{"formula": "CaBa3N2O", "sg": "P4/mmm", "xc": "DFT (LDA)", "cell volume V [Å³]": 162.1, "number of atoms in the cell": 7}
{"formula": "cesium strontium tin bromide (Cs2SrSnBr6)", "sg": "P4/mmm", "xc": "r2SCAN+rVV10", "cell volume V [Å³]": 400.6, "number of atoms in the cell": 10, "volume per atom [Å³]": 40.06}
{"formula": "rubidium copper hafnium telluride (Rb2Cu2HfTe4)", "sg": "C2/m", "xc": "PET-OMat-S (machine-learned potential)", "cell volume V (18 atoms) [Å³]": 544.5}
{"formula": "uranium ruthenium antimonide (URuSb2)", "sg": "P4/nmm", "xc": "DFT-HSE06", "remark": "doubtful", "cell volume V (8 atoms) [Å³]": 178.9, "volume per atom [Å³]": 22.36}
{"formula": "intermetallic ZrIr2Pt", "sg": "Cmmm", "xc": "SCAN+rVV10", "cell volume V (8 atoms) [Å³]": 120.9, "volume per atom [Å³]": 15.12}
{"formula": "lanthanum tin lead oxide (La6SnPbO4)", "sg": "Cmmm", "xc": "SevenNet-0 (machine-learned potential)", "cell volume V [Å³]": 560.4, "number of formula units Z": 2, "volume per atom [Å³]": 23.35}
{"formula": "YbGdO2F", "sg": "P-3m1", "xc": "DFT-r2SCAN", "cell volume V (Z = 2) [Å³]": 141.3}
{"formula": "AgSbSe2 (silver antimony diselenide)", "sg": "R-3m", "xc": "r2SCAN+rVV10", "cell volume V (hexagonal axes, Z = 3) [Å³]": 281.0, "volume per atom [Å³]": 23.42}
{"formula": "ordered GeSe0.5Te0.5", "sg": "Pmm2", "xc": "PET-OMat-S (machine-learned potential)", "cell volume V [Å³]": 104.7, "number of atoms in the cell": 4, "volume per atom [Å³]": 26.16}
{"formula": "intermetallic Mg5Bi", "sg": "P-62m", "xc": "DFT-r2SCAN", "cell volume V [Å³]": 142.9, "number of atoms in the cell": 6}
{"formula": "magnesium beryllium cadmium telluride (MgBeCd2Te4)", "sg": "Cm", "xc": "DFT-PBEsol", "cell volume V [Å³]": 489.7, "number of formula units Z": 2, "volume per atom [Å³]": 30.60}
{"formula": "intermetallic Ta2W2Ru", "sg": "I4/mmm", "xc": "DFT-HSE06", "cell volume V (10 atoms) [Å³]": 161.4}